Computed values

At the r2SCAN level, stannite copper manganese tin selenide shows a net moment of 0.00 μB/atom.
At the BEEF-vdW level, MnZr3O (Pm-3m) (-3% uniaxial strain along [110]) shows a net moment of 0.54 μB/atom.
At the r²SCAN+U level, titanium(III) oxide (I4_1/amd) shows a net moment of 0.00 μB/atom.
At the r2SCAN level, In5CuPu (P4/mmm) shows a net moment of 0.00 μB/atom.
At the LDA level, AlCo4 (C2/m) shows a net moment of 1.02 μB/atom.
According to r2SCAN, RuKFr2F6 (Fm-3m) has a net moment of 0.10 μB/atom.
According to r2SCAN, Ga4Fe3Sc2 (Fmmm) has a net moment of 0.57 μB/atom.
At the r²SCAN+U level, CoCd3Ca3O8 (R-3m) shows a net moment of 0.00 μB/atom.
According to GAM, CoFeZr (Imma) has a net moment of 1.01 μB/atom.
At the r2SCAN level, BaCuAmO2(BO3) (P4bm) shows a net moment of 0.00 μB/atom.
According to r2SCAN, AuCaSb (F-43m) has a net moment of 0.00 μB/atom.
According to r²SCAN+rVV10, SnHgAg2Te2Se2 (C2) has a net moment of 0.00 μB/atom.
According to r2SCAN, Al2FeTi (P4/mmm) has a net moment of 0.00 μB/atom.
At the r2SCAN level, PuRb3F7 (Cm) shows a net moment of 0.36 μB/atom.
At the r²SCAN+U+rVV10 level, VTl3Na3Cl8 (R-3m) shows a net moment of 0.20 μB/atom.
At the HSE06 level, WO3 (P4/nmm) shows a net moment of 0.00 μB/atom.
At the r2SCAN level, Sr3MnFeO7 (I4mm) shows a net moment of 0.57 μB/atom.
According to HSEsol, tetragonal Heusler SnFeRh2 has a net moment of 1.07 μB/atom. Measurements on it find a saturation moment per atom of 0.76 μB (tetragonally distorted Heusler, from low-field study).
According to r2SCAN, InZnAgTe3 (C222) has a net moment of 0.00 μB/atom.
According to PBEsol+SOC, Co5Si (P-3m1) has a net moment of 1.17 μB/atom.
According to r²SCAN+U, Ni3HgMg2O6 (R-3m) has a net moment of 0.00 μB/atom.
At the r2SCAN level, TiKTe2 (R-3m) (remark: the magnetic order is undecided) shows a net moment of 0.00 μB/atom.
According to r2SCAN, a (10-10) slab of AlCoTi (P-62m) (13.9 Å film) (remark: doubtful: the cells may differ in a second way, such as a distortion that only some of them made, so their differences needn't come from the stated change) has a net moment of 0.24 μB/atom.
According to vdW-DF2, Pb4Fe4LaCa (P4/mmm) has a net moment of 1.06 μB/atom.